First-principles data

At the GGA-PBEsol level, Al4 Co1 O8 Zn1 in F-43m shows a unit cell volume (56 atoms) of 529.3 Å³ and a volume per atom of 9.452 Å³.
According to r²SCAN, D022 TaAl3 has a cell volume of 125.1 Å³, a number of atoms in the cell of 8 and a volume per atom of 15.64 Å³.
According to PET-MAD-S 1.6+D3(BJ) (machine-learned potential), hafnon (HfSiO4) has a unit cell volume of 257.2 Å³ and a number of formula units Z of 4.
At the PET-OMAD-S (machine-learned potential) level, Ge2 Pb1 Si5 in Pmm2 shows a cell volume of 181.4 Å³, a number of formula units Z of 1 and a volume per atom of 22.67 Å³.